At the full matrix elements in PBEsol, on HSE06's bands level, Ca2CdP2 [Cmc21] shows a mobility of electrons from a full-matrix-element calculation of 99 cm² V⁻¹ s⁻¹.
At the full matrix elements in PBEsol, on HSE06's bands level, delafossite AgAlO2 [R-3m] shows a mobility of electrons from a full-matrix-element calculation of 130 cm² V⁻¹ s⁻¹.
At the full matrix elements in PBEsol, on HSE06's bands level, BaZnO2 [P3121] (carriers: electrons) shows a mobility of electrons from a full-matrix-element calculation of 65 cm² V⁻¹ s⁻¹.